Calculated properties

BiAlO3 (Pmc21)
functional: DFT (r2SCAN)
Bader partial charge averaged over Bi sites: 1.94 e
Bader partial charge averaged over Al sites: 2.59 e
Bader partial charge averaged over O sites: -1.51 e

orthorhombic cadmium stannate
functional: DFT (r2SCAN)
Bader partial charge averaged over Cd sites: 1.30 e
Bader partial charge averaged over Sn sites: 2.52 e
Bader partial charge averaged over O sites: -1.28 e

Rb3Ag2MgBr9 (P-3m1)
functional: r2SCAN+rVV10
Bader partial charge averaged over Rb sites: 0.88 e
Bader partial charge averaged over Ag sites: 0.67 e
Bader partial charge averaged over Mg sites: 1.71 e
Bader partial charge averaged over Br sites: -0.63 e

Ga1 Ni6 Ru1 (Fmmm, no. 69)
functional: DFT (r2SCAN)
Bader partial charge averaged over Ni sites: -0.04 e
Bader partial charge averaged over Ru sites: -0.22 e
Bader partial charge averaged over Ga sites: 0.45 e